Simulation summary

Crystal	Symmetry	Theory	Result
TiO₂(B)	-	PET-OMAD-S (machine-learned potential)	cell volume V 283.1 Å³; number of atoms in the cell 24
Mn₂PtPdNi₄	Pmmm	GGA-PBEsol	unit cell volume 96.39 Å³; number of atoms in the cell 8; volume per atom 12.05 Å³
SrZrO3	R-3c	MACE-MPA-0 (machine-learned potential)	volume of the unit cell (hexagonal axes) 433.3 Å³; number of atoms in the cell 30; volume per atom 14.44 Å³
CrGa	Fd3̄m	WC	unit cell volume 209.5 Å³; number of atoms in the cell 16
kotulskite (PdTe)	P6₃/mmc	PET-OMAD-S (machine-learned potential)	unit cell volume (Z = 2) 84.55 Å³
Y₂ZrScSn₄	Cm	vdW-DF-cx	cell volume (Z = 2) 396.6 Å³
AlBP2	P-4m2	r²SCAN	conventional cell volume (Z = 1) 63.34 Å³
Sr2BiNbO6	R-3	MACE-MPA-0 (machine-learned potential)	volume of the unit cell (hexagonal axes) 462.1 Å³; number of formula units Z 3; volume per atom 15.40 Å³